{"compound": "a-B0.42Zn0.4Si0.18O1.39", "method": "r²SCAN+rVV10", "remark": "a learned potential made the glass", "harmonic heat capacity (500 K) [J/(g K)]": 0.813, "harmonic heat capacity (600 K) [J/(g K)]": 0.864}